Computed values

NaSbSe2 in C2/m was studied in MACE-MPA-0+D3(BJ) (machine-learned potential), where its unit cell volume equals 200.6 Å³, its number of formula units Z equals 2 and its volume per atom equals 25.08 Å³.
As4S4 in I-42m was studied in r²SCAN+D4, where its conventional cell volume equals 426.2 Å³ and its number of formula units Z equals 2.
Within TM, ScAuPd intermetallic in P4/mmm, #123 is found to have a cell volume (Z = 2) of 103.8 Å³ and a volume per atom of 17.30 Å³.
Ga2BP3 in P3m1 was studied in PBEsol, where its unit cell volume (6 atoms) equals 102.9 Å³.